We ran r²SCAN+rVV10 on RbNaCdTe2 (I-4m2) and found that its formation enthalpy is -0.95 eV atom⁻¹. We ran r²SCAN+rVV10 on C10H7BrClNO (P-1, No. 2) and found that its formation enthalpy is -0.09 eV atom⁻¹. When Ir5Ni (Pmmn, No. 59) is calculated with r2SCAN, the formation enthalpy is 0.03 eV atom⁻¹. When ordered BeGe0.5Si0.5P2 (I-4, No. 82) is calculated with r²SCAN+rVV10, the formation enthalpy is -0.39 eV atom⁻¹.